Computed values

D019 WCo3 [P63/mmc] (at 300 K) was studied in r2SCAN meta-GGA, where its frequency below which heat is carried (50%) equals 111 cm-1 and its frequency below which heat is carried (90%) equals 232 cm-1.
Within HSE06 hybrid DFT, a Mg dopant on an Al site in AlN [P4₂/mnm] (remark: further charges may be stable) is found to have a transition level above valence band (0/-1) of 0.72 eV and a transition level below conduction band (0/-1) of 4.48 eV. In the lab, AlN (wurtzite, P63mc) shows a defect level above the valence band of 510 meV (for Mg, acceptor activation energy) and a defect level above the valence band of 0.51 eV (for Mg, acceptor).
AuCr₃O₈ [C2/m] was studied in r²SCAN+SOC, where its magnetic anisotropy constant equals 0.067 MJ/m³ and its magnetic anisotropy energy equals 0.076 meV per magnetic atom.
Within HSE03, the (11-20) surface of AgAuPdSn [P3m1] (7.7 Å film) is found to have a density of states within about 0.2 eV of the Fermi level of 0.316 states/eV per atom.
Within r2SCAN meta-GGA, Ba4GeN4 [P-1] is found to have an electrons per atom (filled shells, Ba 5p) of 5.9, a band centre from the valence band top (filled shells, Ba 5p) of -12.47 eV, an electrons per atom (filled shells, Ge 4s) of 1.0, a band centre from the valence band top (filled shells, Ge 4s) of -9.61 eV, an electrons per atom (filled shells, Ge 4p) of 1.5 and a band centre from the valence band top (filled shells, Ge 4p) of -3.68 eV.
AgBiSnSe4 [Imma] was studied in r²SCAN+rVV10, where its shear modulus equals 12.4 GPa, its Young's modulus equals 34.7 GPa, its Poisson ratio equals 0.40, its density equals 6.45 g/cm³, its hydrostatic bulk modulus equals 55.4 GPa and its universal anisotropy index equals 1.8.
Within r2SCAN meta-GGA, Zn3Mo2N4 [P3m1] is found to have a formation energy of -0.33 eV per atom.
Within r2SCAN meta-GGA, Ba3Pt8Sn [R3m] is found to have a permittivity at 633 nm (ε1) of 5.8 and a permittivity at 633 nm (ε2) of 22.
PbZn₂SeTe₂ [Cm] (in the PbCd₂SeTe₂ lattice) was studied in DFT (PBEsol) (remark: without LO-TO splitting), where its highest zone-center phonon equals 183 cm⁻¹.
Pu₂N₂Te [I4/mmm] was studied in r2SCAN meta-GGA, where its unscreened plasma energy of free electrons equals 0.89 eV, its lowest plasmon equals 15.98 eV, its sunlight absorbed by an opaque piece equals 62 %, its daylight through a 10 nm film equals 50 % and its mean interband ε2 from 800 to 2500 nm equals 16.
Within r2SCAN meta-GGA, Y₂Pt₄AuGa₃ [P4̄m2] is found to have an absorption of a small sphere in water (400 to 700 nm) of 23 μm²/μm³ and an absorption of a small sphere in water (700 to 1350 nm) of 5.0 μm²/μm³.
Within r²SCAN+rVV10, PdPtSb₆ [C2/m] is found to have a formation energy of -0.26 eV per atom.
Within r2SCAN meta-GGA, Ga₇P₂As₂Sb₃ [R3m] (in the In₇P₂As₂Sb₃ lattice) is found to have a calculated band gap of 0.00 eV.
Within r2SCAN meta-GGA, Zr₂AuZn₆ [P3̄m1] is found to have an electrons per atom (filled shells, Zr 4d) of 3.6, a band centre from the Fermi level (filled shells, Zr 4d) of -1.69 eV, an electrons per atom (filled shells, Au 5d) of 9.7, a band centre from the Fermi level (filled shells, Au 5d) of -5.32 eV, an electrons per atom (filled shells, Zn 3d) of 10 and a band centre from the Fermi level (filled shells, Zn 3d) of -7.58 eV.
Fe2CrGa [F-43m] was studied in r2SCAN meta-GGA, where its permittivity at 633 nm (ε1) equals -2.1 and its permittivity at 633 nm (ε2) equals 21.
Sc₆SiGe₂Se₃ [C2/m] was studied in LAK, where its calculated band gap equals 0.00 eV.
Within r2SCAN meta-GGA, Ho₅Tl₃ [I4/mcm] (remark: metallic, and in good metals electrons carry most of the heat) is found to have a bulk over shear modulus of 1.67, a longitudinal sound speed of 3.23 km/s, a transverse sound speed of 1.86 km/s, a mean sound speed of 2.07 km/s, a Debye temperature of 202 K and a minimum lattice thermal conductivity of 0.42 W/(m K).
Sr₃Si₂As₄ [C2/c] (at 600 kelvin) was studied in r²SCAN+rVV10, where its cubic forces at classical thermal displacements percent of harmonic equals 27, its four phonon percent of heat carrying phonons scattering equals 13 and its tunnelling percent of conductivity equals 15.
Within r2SCAN meta-GGA, RbMgBO₃ [P2₁3] (at 600 kelvin) is found to have a cubic forces at classical thermal displacements percent of harmonic of 20, a four phonon percent of heat carrying phonons scattering of 16 and a tunnelling percent of conductivity of 37.
a (001)-oriented LaFeF₆ surface [Fm3̄m] (d_slab = 8.5 Å) was studied in r2SCAN meta-GGA, where its surface energy equals 0.48 J/m².
Within r²SCAN+rVV10, Ge₅Te₆ [C2/m] is found to have a calculated band gap with spin-orbit coupling of 0.00 eV.
Within r²SCAN+rVV10 with HSE06 band edges, Ag vacancy in AgGa2AsSe2 [I-4m2] (in the growth that favours it most) (remark: further charges may be stable) is found to have a formation energy with Fermi level in mid gap of 0.23 eV.
Np₂O₂Te [I4/mmm] was studied in r2SCAN meta-GGA, where its volume equals 20.8 Å³ per atom.
Within r²SCAN+U, CoAuO₂ [Pna2₁] is found to have a formation energy of -0.57 eV per atom.
Within HSE06 hybrid DFT, Mo₃Sb₂O₁₂ [P2₁/c] (remark: without LO-TO splitting) is found to have a highest zone-center phonon of 1037 cm⁻¹.
Within r²SCAN+rVV10 shifted to the HSE06 gap, Rb₂AgAlAs₂ [Ibam] is found to have a refractive index at 589 nm (along a) of 3.36, a refractive index at 589 nm (along b) of 3.09 and a refractive index at 589 nm (along c) of 3.35.
Within r²SCAN with HSE06 band edges, interstitial H in monoclinic AlNbO4 [C2/m] (in the growth that favours it most) is found to have a formation energy with Fermi level at valence band top (charge +1) of -2.60 eV, a formation energy with Fermi level at valence band top (charge 0) of 1.08 eV and a formation energy with Fermi level at valence band top (charge -1) of 5.51 eV.
AgReCl₆ [C2/m] was studied in HSE06 hybrid DFT, where its calculated band gap equals 0.95 eV.
V₅Si [Cmmm] was studied in HSE12s, where its calculated band gap equals 0.00 eV.
Within r²SCAN+rVV10, HgIBr [Cmc2₁] is found to have a mean Bader charge (Hg) of 0.57 e, a mean Bader charge (I) of -0.19 e and a mean Bader charge (Br) of -0.39 e.
Within r2SCAN meta-GGA, GdY₂Mg₃ZnGa₂ [Amm2] is found to have a field gradient Vzz (Zn) of -0.28 ×10²¹ V/m², a field gradient's asymmetry (Zn) of 0.32, a quadrupole coupling size (Zn) of 0.828 MHz, a highest NQR line (Zn) of 0.244 MHz, a field gradient Vzz (Ga) of -4.39 ×10²¹ V/m² and a field gradient's asymmetry (Ga) of 0.09.
MgFeNi₂C [P4/mmm] (uniaxial [100] strain of -1.5%) was studied in DFT-LDA, where its magnetic moment equals 0.00 μB per atom.